Calculated properties

## Rb3Ag2AuCl6 in C2/m
GGA-PBEsol results
mean distance from the Rb site to its 6 nearest neighbours: 3.271 Å